formula, symmetry, case, functional, result
molybdenum phosphide (101̄0)/cobalt(II) fluoride (110) junction, -, -, r2SCAN+rVV10, minimum atom–atom distance between film and substrate 1.89 Å; interface dipole -0.0934 eV
YMnNi₄, #216, -, rMS-RPBEl, formation energy per atom -0.3 eV atom⁻¹
Bi2Ge2S5, P-3m1, -, r2SCAN+rVV10 shifted to the HSE06 gap, calculated onset–gap separation (E_onset − E_gap) 0.38 eV; direct optical absorption onset E_onset at 10 μm⁻¹ 1.67 eV; absorption coefficient at 589 nm from direct transitions 32 per μm; theoretical maximum power conversion efficiency of a 0.5 μm thick solar cell from direct absorption 23.7 %
Ba₂ZnB₆O₁₂, #2, "(001) slab, Zn termination above O, from the bulk band edges", HSE, E_vac − E_CBM 0.8 eV